Simulation summary

Pr2Co2SiC [Immm, No. 71]
functional: r2SCAN
intensity reflection coefficient at 450 nm: 41 %
intensity reflection coefficient at 550 nm: 52 %
intensity reflection coefficient at 633 nm: 52 %
intensity reflection coefficient at 650 nm: 51 %

Ti2Pd3Pt [Cmmm, No. 65]
functional: r2SCAN
intensity reflection coefficient at 450 nm: 56 %
intensity reflection coefficient at 550 nm: 56 %
intensity reflection coefficient at 633 nm: 55 %
intensity reflection coefficient at 650 nm: 55 %